Calculated properties

At the SevenNet-0 (machine-learned potential) level, BaSnZrNbO$_6$ in No. 99 shows a unit-cell volume (10 atoms) of 147.2 Å³ and a volume per atom of 14.72 Å³.

At the r²SCAN level, Dy$_4$FeGa$_{12}$ in No. 229 shows a unit cell volume of 619.8 Å³, a number of formula units Z of 2 and a volume per atom of 18.23 Å³.

According to MACE-MPA-0 (machine-learned potential), TiBiFe2O6 in #146 has a volume of the unit cell (hexagonal axes, Z = 3) of 366.2 Å³.

According to PET-OMAD-S (machine-learned potential), CaIrGaAl in No. 12 has a cell volume V (16 atoms) of 306.0 Å³.

According to GGA-PBEsol, PdAg$_3$ in No. 187 has a conventional cell volume (4 atoms) of 64.23 Å³.

At the CHGNet 0.3.0 (machine-learned potential) level, rock-salt cadmium sulfide in No. 225 shows a conventional cell volume of 166.7 Å³ and a number of atoms in the cell of 8.

According to r2SCAN+rVV10, NaCrSe$_2$ in No. 166 has a cell volume V (hexagonal axes, Z = 3) of 244.7 Å³ and a volume per atom of 20.39 Å³.

According to r²SCAN, Sr3WO6 in P21/c has a unit cell volume (20 atoms) of 295.0 Å³ and a volume per atom of 14.75 Å³.

According to PBEsol+U, NiBi2HfO6 in R3 has a volume of the unit cell (hexagonal axes, Z = 3) of 392.9 Å³ and a volume per atom of 13.10 Å³.

According to optB88-vdW, rhombohedral boron carbide has a volume of the unit cell (hexagonal axes) of 333.9 Å³ and a number of formula units Z of 9.

At the rev-vdW-DF2 level, InS (indium monosulfide) in No. 187 shows a unit cell volume of 212.6 Å³ and a number of atoms in the cell of 8.

At the GGA-PBEsol level, Na2HgO2 in I4/mmm shows a volume of the conventional unit cell (10 atoms) of 154.4 Å³.

According to r²SCAN, paraelectric barium aluminate has a unit cell volume (Z = 2) of 208.6 Å³.

At the LAK level, Ba$_3$ScO in No. 221 shows a volume of the conventional unit cell of 185.4 Å³, a number of formula units Z of 1 and a volume per atom of 37.08 Å³.

According to GGA-PBE, rock-salt NaBr in Fm-3m has a volume of the conventional unit cell of 220.6 Å³ and a number of formula units Z of 4.

According to GGA-PBEsol, Rb$_2$PtBrCl$_2$I in No. 38 has a volume of the unit cell (Z = 2) of 485.5 Å³ and a volume per atom of 34.68 Å³.

According to HISS+SOC, ZrNb$_3$C$_4$ in No. 221 has a unit cell volume (Z = 1) of 90.87 Å³ and a volume per atom of 11.36 Å³.

At the GFN1-xTB (tight binding) level, NbTi3O8 in Immm shows a cell volume V of 226.4 Å³ and a number of formula units Z of 2.

According to PET-OMAD-S+D3(BJ) (machine-learned potential), ZnCd$_2$HgSe$_4$ in No. 25 has a cell volume V of 206.9 Å³ and a number of formula units Z of 1.

According to GGA-PBEsol, Cs$_2$Ca$_2$H$_2$ClF$_3$ in No. 69 has a unit cell volume (40 atoms) of 823.8 Å³ and a volume per atom of 20.60 Å³.

According to r2SCAN+U, Cu2NiO3 in Pmmn has a conventional cell volume (Z = 2) of 117.5 Å³ and a volume per atom of 9.790 Å³.

According to r²SCAN, Ti$_3$Cr$_5$ in No. 229 (remark: doubtful) has a cell volume V (Z = 2) of 230.7 Å³.

At the r²SCAN level, Ga$_3$Al$_3$Sb$_4$As$_2$ in No. 156 shows a unit-cell volume (Z = 1) of 323.0 Å³.

According to HSE06+D3, Hf$_3$ZrSe$_{12}$ in No. 8 has a cell volume of 763.4 Å³, a number of formula units Z of 2 and a volume per atom of 23.85 Å³.

According to MACE-MPA-0 (machine-learned potential), rock-salt CdTe in Fm-3m has a cell volume V (Z = 4) of 232.0 Å³.

At the r²SCAN level, MgHf$_2$O$_5$ in No. 63 shows a cell volume V (32 atoms) of 418.8 Å³ and a volume per atom of 13.09 Å³.

According to optB86b-vdW, InSiSe3 in P-31m has a unit cell volume of 250.6 Å³, a number of formula units Z of 2 and a volume per atom of 25.06 Å³.

According to GGA-PBE, Fe$_3$Mn in No. 221 (remark: doubtful) has a cell volume V (4 atoms) of 41.36 Å³ and a volume per atom of 10.34 Å³.

According to PET-OMat-S (machine-learned potential), Pt$_4$Cu$_5$Ge in No. 2 has a cell volume V of 137.1 Å³, a number of atoms in the cell of 10 and a volume per atom of 13.71 Å³.

At the optB88-vdW level, Mo3TiS5Se3 in P3m1 shows a unit cell volume of 238.1 Å³ and a number of formula units Z of 1.

At the PET-OMat-S (machine-learned potential) level, In3S4 in C2/m shows a unit cell volume (Z = 2) of 330.5 Å³.

According to r²SCAN, NbVMoO$_8$ in No. 8 has a volume of the unit cell (Z = 2) of 297.0 Å³.